[r2SCAN+U] ZnCo(PO4)(OH) (space group P-1): current spin polarization P (maximized over direction) = 0.0 %, maximum altermagnetic spin splitting = 0.00 eV, average altermagnetic spin splitting = 0.000 eV
[r2SCAN+U] Mn2KF6 (space group Cm): current spin polarization P (maximized over direction) = 0.0 %, maximum altermagnetic spin splitting = 0.00 eV, average altermagnetic spin splitting = 0.000 eV
[r²SCAN] MnKF4 (space group C2/c): current spin polarization P (maximized over direction) = 0.0 %, maximum altermagnetic spin splitting = 0.00 eV, average altermagnetic spin splitting = 0.000 eV, stabilization energy of the best altermagnetic state over the best non-altermagnetic state = -22.5 meV per magnetic atom
[r²SCAN] CuO (space group C2/c): current spin polarization P (maximized over direction) = 0.0 %, maximum altermagnetic spin splitting = 0.00 eV, average altermagnetic spin splitting = 0.000 eV, stabilization energy of the best altermagnetic state over the best non-altermagnetic state = -5.2 meV per magnetic atom
[r2SCAN+U] NiLiO2 (space group P21/c): current spin polarization P (maximized over direction) = 0.0 %, maximum altermagnetic spin splitting = 0.00 eV, average altermagnetic spin splitting = 0.000 eV, stabilization energy of the best altermagnetic state over the best non-altermagnetic state = -2.6 meV per magnetic atom
[r2SCAN+U] CrGaO3 (space group R3c): current spin polarization P (maximized over direction) = 0.0 %, maximum altermagnetic spin splitting = 0.00 eV, average altermagnetic spin splitting = 0.000 eV, stabilization energy of the best altermagnetic state over the best non-altermagnetic state = -23.4 meV per magnetic atom